First-principles data

According to PBEsol+DMFT, Ti4GeC2P (P-6m2) has a coefficient of the T-linear term in the electronic heat capacity of 7.248 mJ/(mol K²).